Computed values

At the r2SCAN level, ZrVPd$_{6}$ (space group P4/mmm, No. 123) shows an intraband plasma frequency of 3.44 eV, an rms Fermi velocity ⟨v_F²⟩^(1/2) of 5.03 ×10⁵ m/s, a resistivity–mean free path product (ρλ) of 23.8 ×10⁻¹⁶ Ω m², an ω$_{p}$,min of 3.18 eV, a largest principal value of ω$_{p}$ of 3.56 eV and a ρ × λ (best axis) of 22.4 ×10⁻¹⁶ Ω m².
According to r2SCAN, HfCo6Al5 (space group Cmmm) has a magnetization M of 0.00 Bohr magnetons per atom.